| Crystal | Space group | Theory | Calculated density [g/cc] | Atomisation energy per atom [eV per atom] | Total density of states (TDOS) at EF [per eV per atom] |
|---|---|---|---|---|---|
| rhombohedral Ti7B10C2 | #166 | r²SCAN | 4.61 | 6.87 | 0.142 |